formula & symmetry & functional & result \\
\hline
ZnYAsO & P6_3mc & DFT (r2SCAN) & cell volume 141.5 Å³; number of formula units Z 2; volume per atom 17.69 Å³ \\
In6Te3Se2S & P1 & r²SCAN+D3(BJ) & volume of the unit cell 356.1 Å³; number of formula units Z 1 \\
BaSn3O4 & P-62c & r²SCAN+rVV10 & unit cell volume 303.7 Å³; number of formula units Z 2 \\
C14 Mn2Nb & - & HSE06+D3 & unit cell volume (Z = 4) 185.9 Å³ \\
CrCuSe2 & R3m & PET-OMat-S (machine-learned potential) & volume of the conventional unit cell (hexagonal axes, 12 atoms) 231.8 Å³ \\
Ba4SbI5 & C2/m & DFT-PBEsol & cell volume (20 atoms) 973.3 Å³ \\
RhNaGeO4 & P4_122 & DFT (r2SCAN) & unit cell volume (28 atoms) 316.1 Å³; volume per atom 11.29 Å³ \\
NbTaSrBa3Se9 & P3m1 & DFT-PBEsol & unit cell volume (15 atoms) 454.6 Å³ \\
BaMgZn2Ge2 & P-3m1 & DFT (r2SCAN) & cell volume 131.7 Å³; number of atoms in the cell 6; volume per atom 21.95 Å³ \\
defect chalcopyrite In2CdSe4 & I-4 & r²SCAN+rVV10 & conventional cell volume (14 atoms) 400.0 Å³ \\
GaZn3La4 & R-3m & DFT (r2SCAN) & cell volume V (hexagonal axes, 24 atoms) 636.9 Å³; volume per atom 26.54 Å³ \\
In2GaAlAs4 & P3m1 & LAK & unit-cell volume 214.4 Å³; number of atoms in the cell 8 \\